Calculated properties

DFT (r2SCAN) run on rhombohedral In2Ag4Ca (R-3m) finished: spectral width of the hyperbolic regime = 0.00 eV, mean imaginary part of the interband dielectric function from 800 to 2500 nm = 45
DFT (r2SCAN) run on Mg5Zn3 (P63/mcm) finished: spectral width of the hyperbolic regime = 0.00 eV, mean imaginary part of the interband dielectric function from 800 to 2500 nm = 102
DFT (r2SCAN) run on orthorhombic GaZn2 (Cmcm) finished: spectral width of the hyperbolic regime = 0.00 eV, mean imaginary part of the interband dielectric function from 800 to 2500 nm = 58
DFT (r2SCAN) run on ScMg2Ni (Cmcm) finished: spectral width of the hyperbolic regime = 0.00 eV, mean imaginary part of the interband dielectric function from 800 to 2500 nm = 35
DFT (r2SCAN) run on tetragonal MnTa8 (I4/mmm) finished: spectral width of the hyperbolic regime = 0.00 eV, mean imaginary part of the interband dielectric function from 800 to 2500 nm = 38
DFT (r2SCAN) run on monoclinic Ni3MgAs2 (C2/m) finished: spectral width of the hyperbolic regime = 0.00 eV, mean imaginary part of the interband dielectric function from 800 to 2500 nm = 37
DFT (r2SCAN) run on tetragonal BiAg2Sc (P4/mmm) finished: spectral width of the hyperbolic regime = 0.00 eV, mean imaginary part of the interband dielectric function from 800 to 2500 nm = 27
r2SCAN+rVV10 run on orthorhombic TeSeBr (Cmcm) finished: spectral width of the hyperbolic regime = 3.36 eV, mean imaginary part of the interband dielectric function from 800 to 2500 nm = 0.55
DFT (r2SCAN) run on orthorhombic Sn4Pd3Ca2 (Cmce) finished: spectral width of the hyperbolic regime = 0.00 eV, mean imaginary part of the interband dielectric function from 800 to 2500 nm = 44
DFT (r2SCAN) run on ErAl2Ge2 (P-3m1) finished: spectral width of the hyperbolic regime = 0.55 eV, mean imaginary part of the interband dielectric function from 800 to 2500 nm = 16
DFT (r2SCAN) run on SrCaPt2Ga4 (Amm2) finished: spectral width of the hyperbolic regime = 0.00 eV, mean imaginary part of the interband dielectric function from 800 to 2500 nm = 31
DFT (r2SCAN) run on SrTiPd2 (P4/mmm) finished: spectral width of the hyperbolic regime = 0.00 eV, mean imaginary part of the interband dielectric function from 800 to 2500 nm = 34
DFT (r2SCAN) run on trigonal Sn2PtNi (P-3m1) finished: spectral width of the hyperbolic regime = 0.00 eV, mean imaginary part of the interband dielectric function from 800 to 2500 nm = 21
DFT (r2SCAN) run on hexagonal In2ZnHf6 (P-62m) finished: spectral width of the hyperbolic regime = 0.00 eV, mean imaginary part of the interband dielectric function from 800 to 2500 nm = 23
r2SCAN+rVV10 run on tetragonal BiInMg2 (P4/mmm) finished: spectral width of the hyperbolic regime = 0.00 eV, mean imaginary part of the interband dielectric function from 800 to 2500 nm = 47
DFT (r2SCAN) run on tetragonal Cu5NiMg2 (P4/mmm) finished: spectral width of the hyperbolic regime = 0.00 eV, mean imaginary part of the interband dielectric function from 800 to 2500 nm = 28
DFT (r2SCAN) run on orthorhombic Au3PtY2 (Pmm2) finished: spectral width of the hyperbolic regime = 0.00 eV, mean imaginary part of the interband dielectric function from 800 to 2500 nm = 29
DFT (r2SCAN) run on orthorhombic Ag6La5Ca (Cmmm) finished: spectral width of the hyperbolic regime = 0.00 eV, mean imaginary part of the interband dielectric function from 800 to 2500 nm = 27
DFT (r2SCAN) run on monoclinic Ga2Zn3Ag2 (C2/m) finished: spectral width of the hyperbolic regime = 0.00 eV, mean imaginary part of the interband dielectric function from 800 to 2500 nm = 54
DFT (r2SCAN) run on tetragonal In3Pd4Mn (P4/mmm) finished: spectral width of the hyperbolic regime = 0.00 eV, mean imaginary part of the interband dielectric function from 800 to 2500 nm = 8.3
DFT (r2SCAN) run on AgAuSe2 (C2/m) finished: spectral width of the hyperbolic regime = 0.00 eV, mean imaginary part of the interband dielectric function from 800 to 2500 nm = 11
r2SCAN+U run on trigonal Re2MnK3O9 (P-3m1) finished: spectral width of the hyperbolic regime = 0.21 eV, mean imaginary part of the interband dielectric function from 800 to 2500 nm = 2.2
DFT (r2SCAN) run on BaAg3Al2 (Cmcm) finished: spectral width of the hyperbolic regime = 0.00 eV, mean imaginary part of the interband dielectric function from 800 to 2500 nm = 34
DFT (r2SCAN) run on NbNi5Zn2 (I4/mmm) finished: spectral width of the hyperbolic regime = 0.00 eV, mean imaginary part of the interband dielectric function from 800 to 2500 nm = 37